Calculated properties

Ni₂PtAl (I4̄m2, #119)
functional: r2SCAN + spin-orbit coupling
magnetocrystalline anisotropy constant: 1.90 MJ/m³
magnetocrystalline anisotropy (MCA): 0.29 meV per magnetic atom
anisotropy field Ba: 21 T
magnetic hardness parameter: 6.94
BH_max limit: 10 kJ/m³
spin-only saturation magnetization μ₀M_s: 0.22 T

zinc-blende GeSi (F4̄3m, #216), Cr on the Si site (Cr_Si)
functional: r2SCAN with HSE06 band edges
remark: further charges may be stable
N_unpaired (q = 0): 2
N_unpaired (q = -1): 3

DyCuSn (P6₃mc, #186)
functional: HSE06 hybrid DFT
intrinsic conductivity normalised by the relaxation time τ at 300 K: 99 ×10¹⁸ per Ω m s
intrinsic conductivity normalised by the relaxation time τ at 600 K: 99 ×10¹⁸ per Ω m s
intrinsic conductivity normalised by the relaxation time τ at 900 K: 100 ×10¹⁸ per Ω m s

La2PtZn (Amm2)
functional: r2SCAN meta-GGA
electron occupation of the 5d subshell per lanthanum atom: 2.3
normalized first moment of the occupied La 5d projected density of states about EF: -1.93 eV
electron occupation of the 4f subshell per lanthanum atom: 0.2
normalized first moment of the occupied La 4f projected density of states about EF: -1.81 eV
electron occupation of the 5d subshell per platinum atom: 9.0
normalized first moment of the occupied Pt 5d projected density of states about EF: -3.35 eV